Calculated properties

crystal  space group  method  magnetization M [Bohr magnetons per atom]
zinc indium zirconium sulfide ZnIn2ZrS5  P3m1  r2SCAN+rVV10  0.00